DFT results

Calculations on Ca2SrBa3F6 (space group C2/m) with r2SCAN+SOC yield a unit cell volume of 647.4 Å³ and a number of atoms in the cell of 24.
With r2SCAN, we obtain for AlNa2BO4 (space group I-4) a unit cell volume of 164.5 Å³ and a number of formula units Z of 2.
Calculations on NiFePd2O4 (space group C2/m) with PET-OMat-S (machine-learned potential) yield a unit cell volume (Z = 2) of 186.2 Å³.
With HSE06, we obtain for BeZnSi2As4 (space group I-4) a unit cell volume (16 atoms) of 322.9 Å³.
With PBEsol, we obtain for Zn2MgK3As3O12 (space group C2) a unit cell volume of 726.4 Å³ and a number of formula units Z of 2.
Calculations on VCoSi2 (space group Pmmm) with PBE yield a unit cell volume of 47.25 Å³ and a number of formula units Z of 1.
With r2SCAN, we obtain for Ta3Ag (space group Pm-3n) a unit cell volume of 141.7 Å³ and a number of formula units Z of 2.
With PBE+D3(BJ), we obtain for AlN (space group F-43m) a unit cell volume (Z = 4) of 83.23 Å³.